DFT results

La$_{2}$Hf in Immm was studied in PET-OMat-S (machine-learned potential), where its volume of the conventional unit cell equals 185.9 Å³ and its number of atoms in the cell equals 6.
HCdSCl in P6$_{3}$mc was studied in PET-OMat-S (machine-learned potential), where its volume of the conventional unit cell equals 180.7 Å³ and its number of formula units Z equals 2.
Within r²SCAN, Ca$_{2}$IrGa$_{3}$ in P6$_{3}$/mmc is found to have a volume of the conventional unit cell (12 atoms) of 226.2 Å³ and a volume per atom of 18.85 Å³.
Within PBEsol, Mg$_{2}$BeS$_{3}$ in Cc is found to have a volume of the conventional unit cell (24 atoms) of 464.9 Å³ and a volume per atom of 19.37 Å³.
Within HSE12s, Ta2P3 in P-6m2 is found to have a volume of the conventional unit cell (5 atoms) of 83.47 Å³.
NiTeSe$_{5}$ in P1 was studied in r2SCAN+rVV10, where its volume of the conventional unit cell equals 1653 Å³ and its number of formula units Z equals 9.
Sr$_{2}$NbMoO$_{6}$ in P4/mbm was studied in r2SCAN+rVV10, where its volume of the conventional unit cell equals 256.0 Å³ and its number of formula units Z equals 2.
SrPd$_{3}$O$_{4}$ in Pm-3n was studied in r²SCAN, where its volume of the conventional unit cell (16 atoms) equals 199.7 Å³ and its volume per atom equals 12.48 Å³.